band alignment in G0W0 (on r2SCAN's bands) gives the (010) surface of MoO3 in Ama2 an E_vac − E_VBM at the G0W0 level of 9.45 eV and an electron affinity χ of the lowest-energy surface from G_0W_0 of 6.43 eV. In experiments on MoO3 (Pnma), the surface ionisation energy is 9.5 eV and the surface electron affinity is 6.4 eV.

a test of r2SCAN+rVV10's magnetic order (no splitting calculated) gives silver(II) hexafluoroantimonate in P-1, triclinic an average altermagnetic splitting ⟨ΔE⟩ from HSE06 of 0.000 eV.